Simulation summary

compound, space group, case, method, computed energy gap between occupied and unoccupied states [eV]
HfSn3S8, "Pm, no. 6", "neutral Sn vacancy defect (site 1 of 3), periodic cell with 24 atoms", rVV10, 0.000
RbMgSbBr6, "P312, no. 149", "Br-site Te, 16.7% Te-doped", DFT (PBEsol), 0.000
NaScBi2O6, "R3, no. 146", "neutral O interstitial, periodic cell with 30 atoms", DFT-LDA, 1.031
CuF3, R-3c, "Au substituting for Cu, 1 in 8", HSE06 hybrid DFT, 0.000